Computed values

According to r2SCAN+rVV10, orthorhombic GePS (Pnna) (600 K) has a κ-weighted median phonon group velocity for transport along the least conductive direction of 1.3 km s⁻¹ and a median lifetime of heat-carrying phonons along the direction of lowest thermal conductivity of 21 ps. According to r2SCAN, monoclinic BeLiN (P21/c) (600 K) has a median speed of heat-carrying phonons along the highest-κ direction of 4.6 km s⁻¹ and a median heat-carrier lifetime in the most thermally conductive direction of 1.4 ps. At the r2SCAN level, orthorhombic CuGd2KS4 (Cmcm) (300 K) shows a κ-weighted median phonon group velocity for transport along the least conductive direction of 1.6 km s⁻¹ and a median lifetime of heat-carrying phonons along the direction of lowest thermal conductivity of 25 ps. At the r2SCAN+U level, NaFeMo2O8 (C2/c) (at 300 K) shows a median speed of heat-carrying phonons along the highest-κ direction of 1.8 km s⁻¹. According to r2SCAN, alpha-Ta2C (P-3m1) (at 300 K) has a κ-weighted median phonon group velocity for transport along the least conductive direction of 1.3 km s⁻¹ and a median lifetime of heat-carrying phonons along the direction of lowest thermal conductivity of 120 ps. According to r2SCAN+rVV10, monoclinic InSb2S4Cl (C2/m) (300 K) has a median speed of heat-carrying phonons along the highest-κ direction of 1.6 km s⁻¹ and a median heat-carrier lifetime in the most thermally conductive direction of 4.7 ps. According to r2SCAN, RbPd2O3 (R-3m) (at 600 K) has a κ-weighted median phonon group velocity for transport along the least conductive direction of 1.8 km s⁻¹ and a median lifetime of heat-carrying phonons along the direction of lowest thermal conductivity of 8.4 ps. At the r2SCAN level, tetragonal Mn2CaSr3O5S2 (I-4m2) (300 K) shows a median speed of heat-carrying phonons along the highest-κ direction of 2.3 km s⁻¹ and a median heat-carrier lifetime in the most thermally conductive direction of 5.2 ps. At the r2SCAN+rVV10 level, MgWO4 (C2/c) (at 300 K) shows a κ-weighted median phonon group velocity for transport along the least conductive direction of 1.4 km s⁻¹ and a median lifetime of heat-carrying phonons along the direction of lowest thermal conductivity of 17 ps. At the r2SCAN level, Li2PdO2 (Immm) (at 600 K) shows a κ-weighted median phonon group velocity for transport along the least conductive direction of 2.2 km s⁻¹ and a median lifetime of heat-carrying phonons along the direction of lowest thermal conductivity of 6.1 ps. According to r2SCAN, AlTa2C MAX phase (P63/mmc) (600 K) has a median speed of heat-carrying phonons along the highest-κ direction of 1.9 km s⁻¹ and a median heat-carrier lifetime in the most thermally conductive direction of 19 ps. At the r2SCAN+rVV10 level, trigonal BiSiTe3 (P-31m) (300 K) shows a κ-weighted median phonon group velocity for transport along the least conductive direction of 0.86 km s⁻¹ and a median lifetime of heat-carrying phonons along the direction of lowest thermal conductivity of 58 ps.